When Rb6PaO6 (No. 148) is calculated with r2SCAN, the net magnetic moment μ is 0.1 μ_B/atom.

When CaLaCo2 (No. 38) is calculated with r2SCAN, the atomic volume is 23 Å³/atom.